Simulation summary

ZnFe2O4 (space group R-3m) by r2SCAN+U => magnetisation with non-collinear order allowed 0.00 T, net magnetic moment per magnetic atom with unconstrained spin directions 0.00 μ_B